Computed values

DFT (r2SCAN) predicts that GdCuO2 (space group P63/mmc, hexagonal) (for T = 300 K) has a phonon thermal conductivity along the a axis of 16 W/mK, a b-axis lattice thermal conductivity of 16 W/mK and a lattice thermal conductivity κ_l in the c direction of 18 W/mK.
DFT (r2SCAN) gives Mg2CdHgTe4 (space group Pm) a volume of 34.8 A^3/atom.
hybrid DFT (HSE06) gives Rb2IrBr2Cl4 (space group I4/mmm) a maximum magnitude of the atomic-sphere moment μ(Ir) of 0.60 Bohr magnetons.
DFT (r2SCAN) gives Na2NpTeO7 (space group Ama2, orthorhombic) a conduction-band effective mass of 29.00 m₀.
WC predicts that Cu2Ni (space group P-3m1, trigonal) has a volume of 10.9 A^3/atom.
hybrid DFT (HSE06) predicts that Sr2LaTa3O11 (space group Immm) has a calculated minimum direct energy gap of 4.67 eV and a calculated E_gap with SO coupling of 4.51 eV.
r2SCAN+rVV10 predicts that CoCrSe4 (space group P2/m, monoclinic) has a K_0 of 55 GPa.
WC predicts that BaSrSi4 (space group P6/mmm, hexagonal) has an electronic density of states near the Fermi level (within about 0.4 eV) of 0.510 states/eV per atom.